BaCuCrTe3 [P21/m]
functional: r2SCAN meta-GGA
cell volume (12 atoms): 346.0 Å³

SnWSSe₃ [Pm]
functional: r²SCAN+rVV10
conventional cell volume (6 atoms): 141.8 Å³

Mg3ZnO4 [Pm-3m]
functional: HSE06 hybrid DFT
unit cell volume: 75.28 Å³
number of formula units Z: 1
volume per atom: 9.410 Å³

WTiCSi [R3m]
functional: PET-MAD-S 1.6 (machine-learned potential)
cell volume (hexagonal axes, 12 atoms): 154.5 Å³

HfAu₂ [I4/mmm]
functional: WC
volume of the unit cell (6 atoms): 109.2 Å³
volume per atom: 18.19 Å³

Cd2HgMnS4 [R3m]
functional: r2SCAN meta-GGA
remark: not the ground state
volume of the unit cell (hexagonal axes): 594.6 Å³
number of atoms in the cell: 24

Ti₃TaAl₂C₂ [P3m1]
functional: WC
volume of the unit cell (Z = 1): 110.8 Å³

Mg6TiNb2Pb3 [C2/m]
functional: GGA-PBEsol
volume of the conventional unit cell: 481.7 Å³
number of formula units Z: 2